DFT results

Crystal  Space group  Theory  Remark  Result
Pb$_3$Sn$_3$Si$_4$Ge$_2$  #8  MACE-MPA-0 (machine-learned potential)  -  volume of the conventional unit cell (24 atoms) 697.4 Å³
Al$_2$Cu$_3$  #12  GGA-PBEsol  -  unit cell volume (10 atoms) 124.9 Å³
AgAuInGaO4  P2/m, no. 10  HSE06 hybrid DFT  -  unit cell volume (8 atoms) 107.1 Å³
La2CoRuO6  R-3  r²SCAN+U  -  volume of the conventional unit cell (hexagonal axes) 371.1 Å³; number of formula units Z 3; volume per atom 12.37 Å³
Ag5Cu3  C2/m  MEAM (force field)  -  unit-cell volume 237.2 Å³; number of atoms in the cell 16
ordered K$_{0.5}$Li$_{0.5}$NbSe$_3$  #146  r2SCAN meta-GGA  -  unit cell volume (hexagonal axes) 886.2 Å³; number of atoms in the cell 30
MoCoGeAs  P21/m  r2SCAN meta-GGA  -  volume of the unit cell (Z = 2) 117.6 Å³
Li7O2Cl3  I4/mmm  PET-OMat-S (machine-learned potential)  -  cell volume V 307.5 Å³; number of formula units Z 2
Cu$_3$KS$_2$  #12  GGA-PBEsol  -  volume of the unit cell 413.0 Å³; number of atoms in the cell 24; volume per atom 17.21 Å³
2H-TaS$_2$  #194  rVV10  -  unit-cell volume (6 atoms) 119.0 Å³
PbCaTi2O6  P4/mmm  DFT-LDA  -  unit cell volume 113.6 Å³; number of atoms in the cell 10
ReBa$_2$KO$_6$  #225  vdW-DF3-opt2  -  unit-cell volume (40 atoms) 640.7 Å³
zinc blende CdSe  #216  r²SCAN+rVV10  -  unit cell volume 227.1 Å³; number of atoms in the cell 8; volume per atom 28.39 Å³
diamond (C)  -  WC  -  cell volume (8 atoms) 44.94 Å³
CeBr$_3$  #176  r2SCAN meta-GGA  doubtful: the cell isn't fully relaxed  volume of the conventional unit cell (8 atoms) 249.6 Å³; volume per atom 31.20 Å³
Li$_2$NaSb  #225  PBE+D4  -  cell volume V (Z = 4) 310.1 Å³
Ge4S5TeSe2  Cm  GGA-PBEsol  -  unit cell volume 503.1 Å³; number of atoms in the cell 24
HgTl4S2  P-1  HSE06 hybrid DFT  -  cell volume V (Z = 1) 259.9 Å³
Ti3Hg2B4  P-3m1  r2SCAN meta-GGA  -  cell volume V 109.9 Å³; number of atoms in the cell 9
BiNa$_3$O$_4$  #13  r2SCAN meta-GGA  -  volume of the conventional unit cell 207.2 Å³; number of formula units Z 2; volume per atom 12.95 Å³
HfBaN$_2$  #160  PET-MAD-S 1.6+D3(BJ) (machine-learned potential)  -  conventional cell volume (hexagonal axes) 232.3 Å³; number of formula units Z 3
V$_3$Cd$_4$KO$_{12}$  #15  r²SCAN+rVV10  -  volume of the unit cell 1102 Å³; number of atoms in the cell 80
ZnAu$_2$GeS$_4$  #121  r²SCAN+SOC  -  cell volume V (16 atoms) 337.0 Å³
Sn3P4  P63/m  GGA-PBE  -  unit cell volume (14 atoms) 423.2 Å³
Nb$_2$ZrZnO$_8$  #13  r2SCAN meta-GGA  -  unit cell volume (24 atoms) 278.6 Å³
BiGa$_2$Sb$_2$  #156  r2SCAN meta-GGA  -  unit cell volume 1832 Å³; number of formula units Z 12
mullite-type PbAlO$_4$B  -  r2SCAN meta-GGA  -  unit-cell volume 324.2 Å³; number of formula units Z 4; volume per atom 11.58 Å³
Pu$_2$CuBa$_3$O$_9$  #12  r2SCAN meta-GGA  -  cell volume 459.0 Å³; number of formula units Z 2
FeMoVNb  #216  r2SCAN meta-GGA  -  unit cell volume (Z = 4) 235.7 Å³
InSc$_2$P  #166  GGA-PBEsol  -  conventional cell volume (hexagonal axes, 12 atoms) 254.7 Å³; volume per atom 21.22 Å³
TiNb2N3  C2/m  GGA-PBE  -  volume of the conventional unit cell 249.6 Å³; number of formula units Z 4
ordered GeTe$_{0.5}$Se$_{0.5}$  #160  r²SCAN+rVV10  -  unit cell volume (hexagonal axes) 300.4 Å³; number of atoms in the cell 12; volume per atom 25.03 Å³